Computed values

formula  symmetry  case  theory  remark  result
SrC2-II  C2/c, #15  -  GGA-PBEsol  -  bulk elastic modulus 48 GPa
ScZrC  P21/c, #14  -  r²SCAN  -  EFG tensor eigenvalue V_zz for Sc 0.69 ×10²¹ V/m²; (V_xx − V_yy)/V_zz at the Sc site 0.78; Sc quadrupolar coupling magnitude 3.65 MHz; highest-frequency Sc NQR line 0.732 MHz; EFG tensor eigenvalue V_zz for Zr -2.10 ×10²¹ V/m²; (V_xx − V_yy)/V_zz at the Zr site 0.49
YAu2  Cmcm, #63  -  r²SCAN  -  ρ × λ (worst axis) 21.3 ×10⁻¹⁶ Ω m²
LaAuBi  C2/m, #12  -  r²SCAN+rVV10  -  total DOS at the Fermi energy calculated with SOC 0.36 per eV per atom
Sb3AsS6  P21/m, #11  121Sb Mössbauer resonance  r²SCAN+rVV10  -  site-averaged isomer shift δ_IS (rel. to InSb) -6.31 mm/s
Ba5NbN5  Pbcm, #57  -  r²SCAN  -  ΔE_hull 2 meV/atom; cohesive energy (E_coh) 4.67 eV/atom; density 5.77 g/cm3
AgNi2VS4  P-42m  at 300 K  r²SCAN  -  lattice thermal conductivity 1.8 W/m·K; isotope-pure lattice thermal conductivity (LTC) 1.8 W/m·K; lattice thermal conductivity at a grain size of 100 nm 1.2 W/m·K; phonon thermal diffusivity 0.99 mm²/s; constant-volume heat capacity 1.77 MJ/(m³ K); specific-heat-weighted anharmonic phonon linewidth in percent of frequency 2.8
rhombohedral NaHoS2(10-14) with a cubic AgCl(100) overlayer  -  -  r²SCAN+rVV10 with HSE06 band edges  4f levels left out  valence band discontinuity ΔE_v (positive if higher in AgCl) 0.0116 eV; conduction band discontinuity ΔE_c (positive if higher in AgCl) -0.740 eV